Computed values

Formula, Symmetry, Functional, Result
potassium lithium fluoride (KLiF2), "Cmce, no. 64", r2SCAN+rVV10, unit-cell volume 448.6 Å³; number of formula units Z 8
YSc3S6, P21/m, r2SCAN+rVV10, unit cell volume (Z = 2) 402.8 Å³